Computed values

We ran r2SCAN on Hg$_{2}$Mg (I4/mmm) and found that its average Bader charge of Mg is 1.55 e and its average Bader charge of Hg is -0.78 e.

When Mn$_{2}$K$_{3}$Cl$_{9}$ (C2/c) is calculated with r²SCAN+U+rVV10, the average Bader charge of K is 0.89 e, the average Bader charge of Mn is 1.59 e and the average Bader charge of Cl is -0.65 e.

When PdLaCaSi$_{2}$ (C2/m) is calculated with r2SCAN, the average Bader charge of Ca is 1.37 e, the average Bader charge of La is 1.57 e, the average Bader charge of Pd is -1.10 e and the average Bader charge of Si is -0.91 e.

We ran r²SCAN+rVV10 on Sr5YSe6 (C2/m) and found that its average Bader charge of Sr is 1.46 e, its average Bader charge of Y is 1.89 e and its average Bader charge of Se is -1.53 e.

We ran r²SCAN+rVV10 on Rb4CaCd3Br12 (Im-3m) and found that its average Bader charge of Rb is 0.89 e, its average Bader charge of Ca is 1.53 e, its average Bader charge of Cd is 1.11 e and its average Bader charge of Br is -0.70 e.

When Au$_{2}$RhSc$_{8}$ (C2/m) is calculated with r2SCAN, the average Bader charge of Sc is 1.31 e, the average Bader charge of Rh is -3.83 e and the average Bader charge of Au is -3.32 e.

When LiMnO4 (Cmcm) is calculated with r2SCAN, the average Bader charge of Li is 0.92 e, the average Bader charge of Mn is 2.10 e and the average Bader charge of O is -0.75 e.

When RhRuLa$_{6}$ (R$\bar{3}$) is calculated with r2SCAN, the average Bader charge of La is 0.69 e, the average Bader charge of Ru is -2.13 e and the average Bader charge of Rh is -2.04 e.

We ran r2SCAN on NbYO$_{4}$ (C2/m) and found that its average Bader charge of Y is 2.26 e, its average Bader charge of Nb is 2.85 e and its average Bader charge of O is -1.28 e.

When AuCoZr$_{2}$ (Amm2) is calculated with r2SCAN, the average Bader charge of Zr is 1.54 e, the average Bader charge of Co is -1.23 e and the average Bader charge of Au is -1.85 e.

When FeMgAs$_{2}$O$_{7}$ (P2$_{1}$/c) is calculated with r²SCAN+U, the average Bader charge of Mg is 1.79 e, the average Bader charge of Fe is 1.53 e, the average Bader charge of As is 2.88 e and the average Bader charge of O is -1.30 e.

When FeCoAl2 (Pmma) is calculated with r2SCAN, the average Bader charge of Fe is -1.66 e, the average Bader charge of Co is -2.03 e and the average Bader charge of Al is 1.85 e.

When Ti$_{3}$CrLa$_{3}$O$_{12}$ (P1) is calculated with r²SCAN+U, the average Bader charge of La is 2.16 e, the average Bader charge of Cr is 1.89 e, the average Bader charge of Ti is 2.37 e and the average Bader charge of O is -1.29 e.

We ran r²SCAN+rVV10 on InGaThCl6 (P-31c) and found that its average Bader charge of In is 0.85 e, its average Bader charge of Ga is 0.77 e, its average Bader charge of Th is 2.61 e and its average Bader charge of Cl is -0.70 e.

We ran r²SCAN+rVV10 on PtTa$_{2}$Se$_{4}$S$_{2}$ (C2/m) and found that its average Bader charge of Pt is 0.06 e, its average Bader charge of Ta is 1.91 e, its average Bader charge of Se is -0.61 e and its average Bader charge of S is -0.72 e.

We ran r2SCAN on Bi$_{2}$Ag$_{4}$Sr (R$\bar{3}$m) and found that its average Bader charge of Sr is 1.39 e, its average Bader charge of Ag is -0.05 e and its average Bader charge of Bi is -0.59 e.